| crystal | symmetry | functional | result |
|---|---|---|---|
| rock-salt YBi | Fm-3m | r²SCAN | magnetic moment 0.00 μB per formula unit |
| Lu3Cu4Si4 | Immm | r2SCAN+rVV10 | magnetic moment 0.00 μB per formula unit |
| Mn2AsCl | P4mm | MS2 | magnetic moment per formula unit 0.00 μB |
| NaLa2FeO6 | P2_1/c | r2SCAN+rVV10 | magnetic moment per formula unit 0.00 μB |